According to r2SCAN, V₂CrO₄ (space group I4₁/amd) has a volume of the unit cell of 291.5 Å³ and a number of formula units Z of 4. According to PBE+U, Tl₄Mn₃V₃O₁₂ (space group F222) has a volume of the unit cell (88 atoms) of 1232 Å³.